First-principles data

r2SCAN+rVV10 gives ilmenite-type CaSnO₃(101̄4) on top of ZnSiAs₂(110), coincidence cell 2 a work of separation of 1.51 J/m², a shortest distance across of 1.67 Å and an interface dipole of -0.505 eV. r2SCAN+U and HSE06 gives Rb2MnF6 (Fm-3m) a highest polar longitudinal frequency of 676 cm-1. DFT-r2SCAN predicts that La3Cu7Si4 (C2/m) has a resistivity times mean free path along worst axis of 47.4 ×10⁻¹⁶ Ω m². DFT-r2SCAN predicts that CuAlF₆ (R3̄, rhombohedral) (at 300 K) has a median free path (heat carriers) of 32 nm, a median speed (heat carriers) of 3.8 km/s and a median lifetime (heat carriers) of 8.0 ps. DFT-r2SCAN gives Y₃CmZr₄O₁₄ (R3̄m, rhombohedral) an energy above hull of 42 meV/atom, a cohesive energy of 7.32 eV/atom, a density of 6.26 g/cm³, a net moment of 7 μB per formula unit and a formation energy with spin-orbit coupling of -3.745 eV/atom. r2SCAN+D3(BJ) gives ScGaTe₃ (Cmc2₁, orthorhombic) a formation energy of -0.9 eV/atom. PBEsol+DMFT gives VZrPtS6 (P3m1) (on the lattice of HfZrPtS6) a largest lasting moment of a d shell in the paramagnet of 1.183 μB, a largest instantaneous moment of a d shell of 1.994 μB and a mass enhancement of the quasiparticles of 2.111. DFT-PBEsol predicts that SrLaFeTiBN₃ (P4/nmm, tetragonal) has a formation energy of -1.2 eV/atom. DFT-r2SCAN gives ScTlSnBr6 (P312) (+1.5% uniaxial strain along [1-100], other dimensions held) a mean electronic relative permittivity of 4.085 and a long-wavelength refractive index (mean over directions) of 2.021. r2SCAN+U predicts that LiTb2FeO6 (R-3) has an electron mass (in the ab plane) of 5.8 m_e and an electron mass (along c) of 2.0 m_e. DFT-r2SCAN predicts that Ba₂CdTeO₆ (R3̄, rhombohedral) has a nearest neighbours (Te–O) of 1.93 Å, a nearest neighbours (Cd–O) of 2.26 Å and a nearest neighbours (Ba–O) of 2.85 Å. r2SCAN+rVV10 gives BiIn2SbTe4 (P2/m) a plasma frequency of 1.14 eV, a rms Fermi velocity of 6.18 ×10⁵ m/s, a resistivity times mean free path of 256 ×10⁻¹⁶ Ω m², a lowest plasma frequency of 0.97 eV, a highest plasma frequency of 1.22 eV and a resistivity times mean free path along best axis of 218 ×10⁻¹⁶ Ω m².